{"formula": "silver aluminum tin selenide AgAlSnSe4", "sg": "I-4", "xc": "HSEsol", "average volume per atom [Å³ per atom]": 26.4}